According to r²SCAN+rVV10 with HSE06 band edges, Cr on Cd's site in Cd5TeS4 (space group I-4m2) (site 2a at 0 0 0) has a (0/+) defect level above the top of the valence band of 0.40 eV and a donor ionization energy (0/+) of 0.98 eV.
According to r²SCAN+D4, Sb$_2$Te$_2$S (space group R-3m) has an incompressibility of 29 GPa.
At the r²SCAN level, a (01-15)-oriented surface of HfNb$_2$C$_2$ (space group R-3m) shows an E$_{surf}$ of 2.2 J m-2.
At the r²SCAN level, Ni5PdAl6 (space group Cmmm) shows a d$_{NN}$(Ni–Al) of 2.46 Å and a d$_{NN}$(Pd–Al) of 2.55 Å.
According to r²SCAN shifted to the HSE06 gap, Li$_5$AgCl$_6$ (space group C2/m) has a zero-frequency electronic refractive index of 1.75, an electronic dielectric constant of 3.06, a real part of the complex refractive index at 589 nm of 1.77, a long-wavelength birefringence of 0.003, a birefringence at 589 nm of 0.004 and an Abbe's number of 49.
According to r²SCAN, LaNiSn$_3$ (space group Cmmm) has a D(E$_F$) of 0.31 per eV per atom.
At the r²SCAN level, LiBeN (space group P2$_1$/c) shows a root-mean-square displacement of Li along one axis at 0 K of 0.080 Å, a root-mean-square displacement of Be along one axis at 0 K of 0.060 Å and a root-mean-square displacement of N along one axis at 0 K of 0.054 Å.
According to r²SCAN, a (110)-oriented surface of Zr$_3$TiZn$_4$ (space group P4/mmm) has an E$_{surf}$ of 1.9 J m-2.
At the r²SCAN+rVV10 level, the CdF$_2$(111)–NiAl(110) interface shows a vertical distance across the interface of 1.73 Å.
According to r²SCAN, Y$_2$Pd$_4$InSi$_3$ (space group P-4m2) has a reflectance (λ = 450 nm) of 43 %, a reflectance (λ = 550 nm) of 48 %, a reflectance (λ = 633 nm) of 58 % and a reflectance (λ = 650 nm) of 57 %.
According to r²SCAN, ZnSnTe$_2$ (space group R-3m) (superlattice with 2/2 periodicity) has a mean density of states in a window of roughly ±0.4 eV centred on E$_F$ of 0.204 states/eV per atom.
At the r²SCAN level, Sr$_3$WO$_6$ (space group C2/m) shows a shear modulus G of 37.9 GPa, a Young's modulus (Y) of 102 GPa, a Poisson's coefficient ν of 0.35, a ρ of 6.06 g/cm3, a bulk modulus (K) of 113 GPa and a universal anisotropic index of 4.8.